## As1 Sn1 Te3 (P21/m)
r2SCAN results
lattice parameter a: 7.557 Å
lattice parameter b: 4.089 Å
c-axis length: 10.74 Å
D_calc: 5.945 g/cm3
average nearest-neighbor distance: 2.851 Å
conventional unit cell angle β: 103.9 deg

## AuAgIn4 (P4/mmm)
r2SCAN results
lattice parameter a: 4.649 Å
c-axis length: 6.623 Å

## InAl2P3 (I-4m2), at 8 GPa
r2SCAN results
lattice parameter a: 3.862 Å
c-axis length: 16.38 Å
D_calc: 3.557 g/cm3
average nearest-neighbor distance: 2.339 Å
distance from phosphorus to the closest atom in its first coordination shell: 2.312 Å
maximum first-shell bond length around phosphorus: 2.463 Å

## Pt2 S2 Te4 Zr1 (P3m1), at 1.5 GPa
r2SCAN+rVV10 results
lattice parameter a: 3.829 Å
c-axis length: 16.50 Å
D_calc: 8.367 g/cm3
average nearest-neighbor distance: 2.660 Å
distance from tellurium to the closest atom in its first coordination shell: 2.641 Å
maximum first-shell bond length around tellurium: 2.873 Å

## calcium indium sulfide (Ca2In2S5) (P-3m1), (0001) in-plane biaxial strain of -0.8%
HSE06+D3 results
lattice parameter a: 3.983 Å
c-axis length: 16.36 Å
D_calc: 3.471 g/cm3
average nearest-neighbor distance: 2.538 Å
distance from indium to the closest atom in its first coordination shell: 2.358 Å
maximum first-shell bond length around indium: 2.529 Å

## ordered Si0.5Sn0.25Ge0.25 (Cc)
HSE06 results
lattice parameter a: 8.174 Å
lattice parameter b: 8.173 Å
c-axis length: 7.026 Å
D_calc: 4.293 g/cm3
average nearest-neighbor distance: 2.434 Å
conventional unit cell angle β: 125.3 deg

## As2 Ba3 Bi1 Na3 (P-62m), at 1.5 GPa
HSE06 results
lattice parameter a: 8.129 Å
c-axis length: 4.835 Å
D_calc: 5.040 g/cm3
average nearest-neighbor distance: 3.211 Å
distance from bismuth to the closest atom in its first coordination shell: 3.165 Å
maximum first-shell bond length around bismuth: 3.513 Å

## C4 Hf1 Si2 W1 (P3m1)
r2SCAN results
lattice parameter a: 3.207 Å
c-axis length: 11.02 Å

## ordered Cd0.75Zn0.25S0.75Te0.25 (P1)
r2SCAN results
lattice parameter a: 4.198 Å
lattice parameter b: 9.355 Å
c-axis length: 11.06 Å

## WAl5 (P6322), Re substituting for W, 1 in 6
r2SCAN results
lattice parameter a: 4.864 Å
c-axis length: 8.805 Å
⟨dNN⟩ (dopant site, 12-fold coordination): 2.762 Å
volume change per atom: -0.501 %

## Cl4 Rb1 S1 Ta1 (C2), (010) in-plane biaxial strain of -2%
PBEsol results
lattice parameter a: 11.38 Å
lattice parameter b: 5.190 Å
c-axis length: 6.886 Å
D_calc: 3.873 g/cm3
average nearest-neighbor distance: 2.452 Å
distance from chlorine to the closest atom in its first coordination shell: 2.353 Å

## InGa4Al3N8 (Pm), C substituting for N (site 3 of 8), 1 in 16
r2SCAN results
lattice parameter a: 5.548 Å
lattice parameter b: 3.194 Å
c-axis length: 10.46 Å
⟨dNN⟩ (dopant site, 4-fold coordination): 1.964 Å
volume change per atom: 0.843 %